{"compound": "TaReS₄", "space_group": "P6̄m2, No. 187", "method": "LDA", "total magnetization per formula unit [μB]": 0.00}
{"compound": "W₇Se₂₂", "space_group": "P1, No. 1", "method": "r2SCAN+rVV10", "total magnetization per formula unit [μB]": 0.00}
{"compound": "InSbS", "space_group": "R3̄m, No. 166", "method": "r2SCAN+rVV10", "total magnetization per formula unit [μB]": 0.00}
{"compound": "Ba(H₂Se)(SeH)₂", "space_group": "Pmc2₁, No. 26", "method": "r2SCAN+rVV10", "total magnetization per formula unit [μB]": 0.00}
{"compound": "Rh2HfIn", "space_group": "Fm-3m", "method": "r²SCAN", "total magnetization per formula unit [μB]": 0.46}
{"compound": "Ag2ZnSiO4", "space_group": "P21", "method": "r²SCAN", "total magnetization per formula unit [μB]": 0.00}
{"compound": "Li₄Zn₃Si₂O₈(O₂)", "space_group": "C222₁, No. 20", "method": "r²SCAN", "total magnetization per formula unit [μB]": 0.00}
{"compound": "TlSb₃S₅", "space_group": "P2₁/c, No. 14", "method": "r2SCAN+rVV10", "total magnetization per formula unit [μB]": 0.00}
{"compound": "CsEuVS4", "space_group": "P21/m", "method": "r2SCAN+rVV10", "total magnetization per formula unit [μB]": 7.0}
{"compound": "HfGeS", "space_group": "P4/nmm", "method": "r2SCAN+rVV10", "total magnetization per formula unit [μB]": 0.00}
{"compound": "GdY₃Sc₄O₁₂", "space_group": "Pm, No. 6", "method": "PBEsol", "remark": "another spin order may be lower", "total magnetization per formula unit [μB]": 7.0}
{"compound": "cesium hexafluorotantalate (CsTaF₆)", "space_group": "R3̄, No. 148", "method": "PBE0", "total magnetization per formula unit [μB]": 0.00}
{"compound": "SrZr(BO₃)₂", "space_group": "R3̄, No. 148", "method": "r²SCAN", "total magnetization per formula unit [μB]": 0.00}
{"compound": "Li₂Tl₂GeTe₄", "space_group": "Fmm2, No. 42", "method": "r2SCAN+rVV10", "total magnetization per formula unit [μB]": 0.00}
{"compound": "MnPd3Al4", "space_group": "P4/mmm", "method": "r²SCAN", "remark": "other calculations of this phase find no net moment", "total magnetization per formula unit [μB]": 3.18}
{"compound": "MnPtO₄", "space_group": "P2₁/c, No. 14", "method": "r2SCAN+U", "total magnetization per formula unit [μB]": 0.00}
{"compound": "Co₇Ag", "space_group": "Fm3̄m, No. 225", "method": "LDA (VWN)", "remark": "another spin order may be lower", "total magnetization per formula unit [μB]": 11.41}
{"compound": "Ti₂CrIr", "space_group": "Fm3̄m, No. 225", "method": "SOGGA11", "total magnetization per formula unit [μB]": 0.00}
{"compound": "KYF4", "space_group": "I41/amd", "method": "r2SCAN+rVV10", "total magnetization per formula unit [μB]": 0.00}
{"compound": "In₂Ta₃S₆", "space_group": "P6̄2m, No. 189", "method": "r2SCAN+rVV10", "total magnetization per formula unit [μB]": 0.00}
{"compound": "SrCaMoTe₄", "space_group": "P1̄, No. 2", "method": "r²SCAN", "remark": "the magnetic order is undecided", "total magnetization per formula unit [μB]": 0.33}
{"compound": "Rb₂CuCrS₄", "space_group": "Fddd, No. 70", "method": "r2SCAN+rVV10", "total magnetization per formula unit [μB]": 1.00}
{"compound": "PbCu₂HgTeSe₃", "space_group": "Cm, No. 8", "method": "r2SCAN+rVV10", "total magnetization per formula unit [μB]": 0.00}
{"compound": "Sc₃SiS₂", "space_group": "C2/m, No. 12", "method": "r2SCAN+rVV10", "total magnetization per formula unit [μB]": 0.00}
{"compound": "β-Ti3Au", "space_group": "Pm-3n", "method": "r2SCAN0", "remark": "in its own antiferromagnetic order", "total magnetization per formula unit [μB]": 0.00}
{"compound": "Rh₂MnGe", "space_group": "P4/mmm, No. 123", "method": "r²SCAN", "total magnetization per formula unit [μB]": 4.86}
{"compound": "NH4MnF3", "space_group": "P-4m2", "method": "r2SCAN+rVV10", "total magnetization per formula unit [μB]": 0.00}
{"compound": "Fe2VAl", "space_group": "Fm-3m", "method": "r2SCAN+rVV10", "total magnetization per formula unit [μB]": 0.00}
{"compound": "RbErMgBr₆", "space_group": "P312, No. 149", "method": "r2SCAN+rVV10", "remark": "4f moments left out", "total magnetization per formula unit [μB]": 0.00}
{"compound": "ScTiSb", "space_group": "P4/nmm, No. 129", "method": "r2SCAN+rVV10", "total magnetization per formula unit [μB]": 0.00}
{"compound": "TiTaB₄", "space_group": "Immm, No. 71", "method": "r²SCAN", "total magnetization per formula unit [μB]": 0.00}
{"compound": "HfTiTa₂O₈", "space_group": "I4/mmm, No. 139", "method": "PBE", "remark": "another spin order may be lower", "total magnetization per formula unit [μB]": 1.97}